Q: What does r²SCAN give for La2Cu5Ga3 in Ibam?
A: The interband ε2 (0.5 eV) is 112, the interband ε2 (0.75 eV) is 58, the interband ε2 (1 eV) is 39, the interband ε2 (1.25 eV) is 28, the interband ε2 (1.5 eV) is 18 and the interband ε2 (2 eV) is 12.

Q: What does r²SCAN give for Hf2GeN in P63/mmc?
A: The interband ε2 (3 eV) is 14 and the interband ε2 (5 eV) is 6.8.

Q: What does r²SCAN give for Mg2Ag2Au3 in C2/m?
A: The interband ε2 (0.5 eV) is 86, the interband ε2 (0.75 eV) is 79, the interband ε2 (1 eV) is 39, the interband ε2 (1.25 eV) is 26, the interband ε2 (1.5 eV) is 16 and the interband ε2 (2 eV) is 7.9.

Task: estimate the r²SCAN result for Na3AgGe in Cmcm.
Answer: interband ε2 (3 eV) 7.8 and interband ε2 (5 eV) 2.8

Task: estimate the r²SCAN result for Ag2Au8In in C2/m.
Answer: interband ε2 (0.5 eV) 97, interband ε2 (0.75 eV) 65, interband ε2 (1 eV) 34, interband ε2 (1.25 eV) 18, interband ε2 (1.5 eV) 12 and interband ε2 (2 eV) 5.4

Q: What does r²SCAN give for MgCu2-type HfMo2?
A: The interband ε2 (3 eV) is 23 and the interband ε2 (5 eV) is 10.

Q: What does r2SCAN+rVV10 give for InSn2Te3 in Immm?
A: The interband ε2 (3 eV) is 18 and the interband ε2 (5 eV) is 3.1.

Task: estimate the r2SCAN+rVV10 result for Sr4LaY3Te8 in R-3m.
Answer: interband ε2 (3 eV) 2.7 and interband ε2 (5 eV) 8.8

Task: estimate the r²SCAN result for Sr2RhPd4Sn3 in P-4m2.
Answer: interband ε2 (3 eV) 7.3 and interband ε2 (5 eV) 5.1

Task: estimate the r²SCAN result for Sr2Au3In2 in Cmcm.
Answer: interband ε2 (3 eV) 11 and interband ε2 (5 eV) 4.4

Q: What does r²SCAN give for Ta7Mo in C2/m?
A: The interband ε2 (0.5 eV) is 95, the interband ε2 (0.75 eV) is 49, the interband ε2 (1 eV) is 23, the interband ε2 (1.25 eV) is 14, the interband ε2 (1.5 eV) is 11 and the interband ε2 (2 eV) is 12.

Task: estimate the r²SCAN result for SrAu5 in P6/mmm.
Answer: interband ε2 (3 eV) 6.5 and interband ε2 (5 eV) 5.0

Task: estimate the r²SCAN result for Y4PdGa12 in Im-3m.
Answer: interband ε2 (0.5 eV) 107, interband ε2 (0.75 eV) 73, interband ε2 (1 eV) 55, interband ε2 (1.25 eV) 48, interband ε2 (1.5 eV) 36 and interband ε2 (2 eV) 28

Q: What does r²SCAN give for Ba3Ca2Mg7 in R-3m?
A: The interband ε2 (0.5 eV) is 97, the interband ε2 (0.75 eV) is 53, the interband ε2 (1 eV) is 32, the interband ε2 (1.25 eV) is 18, the interband ε2 (1.5 eV) is 12 and the interband ε2 (2 eV) is 9.1.

Task: estimate the r²SCAN result for Sr2CuRhO6 in I4/m.
Answer: interband ε2 (0.5 eV) 17, interband ε2 (0.75 eV) 13, interband ε2 (1 eV) 14, interband ε2 (1.25 eV) 10, interband ε2 (1.5 eV) 12 and interband ε2 (2 eV) 9.3

Task: estimate the r²SCAN result for Ti2WRh9 in R3m.
Answer: interband ε2 (0.5 eV) 83, interband ε2 (0.75 eV) 56, interband ε2 (1 eV) 49, interband ε2 (1.25 eV) 38, interband ε2 (1.5 eV) 36 and interband ε2 (2 eV) 40

Q: What does r2SCAN+U give for LuPu2O4 in Fd-3m?
A: The interband ε2 (0.5 eV) is 0.80, the interband ε2 (0.75 eV) is 2.4, the interband ε2 (1 eV) is 6.0, the interband ε2 (1.25 eV) is 5.8, the interband ε2 (1.5 eV) is 4.4 and the interband ε2 (2 eV) is 3.3.

Q: What does r²SCAN give for YNiCuIn in F-43m?
A: The interband ε2 (3 eV) is 6.7 and the interband ε2 (5 eV) is 11.

Q: What does r²SCAN give for Rb2BaBi2O7 in I4/mmm?
A: The interband ε2 (0.5 eV) is 3.1, the interband ε2 (0.75 eV) is 4.0, the interband ε2 (1 eV) is 3.0, the interband ε2 (1.25 eV) is 2.0, the interband ε2 (1.5 eV) is 1.4 and the interband ε2 (2 eV) is 1.2.

Q: What does r²SCAN give for MgGe2 in R-3m?
A: The interband ε2 (0.5 eV) is 0.66, the interband ε2 (0.75 eV) is 1.4, the interband ε2 (1 eV) is 5.1, the interband ε2 (1.25 eV) is 8.5, the interband ε2 (1.5 eV) is 9.9 and the interband ε2 (2 eV) is 13.

Q: What does r²SCAN give for La2ZnSn in Fm-3m?
A: The interband ε2 (0.5 eV) is 25, the interband ε2 (0.75 eV) is 41, the interband ε2 (1 eV) is 32, the interband ε2 (1.25 eV) is 42, the interband ε2 (1.5 eV) is 19 and the interband ε2 (2 eV) is 20.

Q: What does r²SCAN give for Ba2Ir4Sn3Sb in P-4m2?
A: The interband ε2 (0.5 eV) is 46, the interband ε2 (0.75 eV) is 45, the interband ε2 (1 eV) is 44, the interband ε2 (1.25 eV) is 36, the interband ε2 (1.5 eV) is 22 and the interband ε2 (2 eV) is 14.

Q: What does r²SCAN give for TiV4W3 in P4/mmm?
A: The interband ε2 (0.5 eV) is 54, the interband ε2 (0.75 eV) is 50, the interband ε2 (1 eV) is 37, the interband ε2 (1.25 eV) is 25, the interband ε2 (1.5 eV) is 21 and the interband ε2 (2 eV) is 23.

Task: estimate the r²SCAN result for Ag4SF3 in P2/c.
Answer: interband ε2 (0.5 eV) 19, interband ε2 (0.75 eV) 10, interband ε2 (1 eV) 5.2, interband ε2 (1.25 eV) 4.3, interband ε2 (1.5 eV) 3.3 and interband ε2 (2 eV) 2.9

Task: estimate the r²SCAN result for V2MoPt in P4/mmm.
Answer: interband ε2 (3 eV) 28 and interband ε2 (5 eV) 10

Task: estimate the r²SCAN result for ScV4Mn5 in P4/mmm.
Answer: interband ε2 (0.5 eV) 40, interband ε2 (0.75 eV) 31, interband ε2 (1 eV) 28, interband ε2 (1.25 eV) 21, interband ε2 (1.5 eV) 19 and interband ε2 (2 eV) 16

Q: What does r²SCAN give for TmFe2Si2 in I4/mmm?
A: The interband ε2 (3 eV) is 11 and the interband ε2 (5 eV) is 8.2.

Task: estimate the r²SCAN result for Np2N3 in Ia-3.
Answer: interband ε2 (0.5 eV) 18, interband ε2 (0.75 eV) 15, interband ε2 (1 eV) 14, interband ε2 (1.25 eV) 10, interband ε2 (1.5 eV) 8.5 and interband ε2 (2 eV) 6.4

Task: estimate the r²SCAN result for Sc3PdCu2Al3 in P-62m.
Answer: interband ε2 (3 eV) 9.5 and interband ε2 (5 eV) 9.9

Q: What does r²SCAN give for CoNi2InC in P4/mmm?
A: The interband ε2 (3 eV) is 7.8 and the interband ε2 (5 eV) is 15.

Task: estimate the r²SCAN result for CaPd9Bi2 in P4/mmm.
Answer: interband ε2 (0.5 eV) 48, interband ε2 (0.75 eV) 62, interband ε2 (1 eV) 43, interband ε2 (1.25 eV) 35, interband ε2 (1.5 eV) 35 and interband ε2 (2 eV) 30

Task: estimate the r²SCAN result for Sc6NiRu5 in Immm.
Answer: interband ε2 (0.5 eV) 51, interband ε2 (0.75 eV) 20, interband ε2 (1 eV) 11, interband ε2 (1.25 eV) 9.9, interband ε2 (1.5 eV) 9.8 and interband ε2 (2 eV) 10